film of Ba4Sb2O(101) on SrMg2Sb2(0001) by r²SCAN+rVV10 → ideal work of separation 0.72 J m-2, shortest interatomic distance across the interface 1.90 Å, interface dipole (ID) -1.70 eV